First-principles data

When zirconium nitride fluoride [P2_1/c] is calculated with strained cells' levels (r2SCAN, without spin-orbit coupling), the holes' deformation potential is 2.9 eV.
We ran strained cells' levels (r2SCAN, without spin-orbit coupling) on Ta2Pt3Se8 [Pbam] and found that its holes' deformation potential is 1.5 eV.